Pb3O4(110) deposited on AgBr(111) by r2SCAN+rVV10 with HSE06 band edges -> valence-band offset (film minus the substrate) -0.210 eV, conduction-band offset (film minus the substrate) -0.412 eV
AcFBrI, sulfur on the fluorine site (S_F) in a sheet, site fraction 1/9 by HISS (remark: doubtful) -> IP 7.44 eV
Nd3CBr5 [P-1, No. 2] by r2SCAN+rVV10 -> enthalpy of formation -1.82 eV atom⁻¹
Ca2GaTaO6 [C2/m] by r2SCAN -> single-crystal elastic constant C46 7.6 GPa
Sr2MgIn3 [Cm, No. 8] by r2SCAN -> C_abs/V of a small sphere in water (400–700 nm) 15 μm²/μm³, C_abs/V of a small sphere in water (700–1350 nm) 4.2 μm²/μm³
Pt2RhS4 [Imma, No. 74] by r2SCAN -> Pt 5d contribution to N(E_F) in states per eV per Pt atom 0.57, Rh 4d contribution to N(E_F) in states per eV per Rh atom 0.46, S 3p contribution to N(E_F) in states per eV per S atom 0.44
FeB-type TiSi(110) covered by Ag(001) by r2SCAN+rVV10 -> interfacial work of separation 2.00 J/m², work of adhesion (capped at twice the metal surface energy) 2.00 J/m², contact angle (CA) 57 degrees, interfacial distance 1.84 angstrom
Cd3SnCl8 [R-3m] by HSE06 -> computed band gap energy E_g of the free-standing monolayer 3.75 eV